Computed values

Compound; Symmetry; Functional; Total magnetic moment [μB/formula unit]
Li2ZnSnS4; Pc; DFT-r2SCAN; 0.00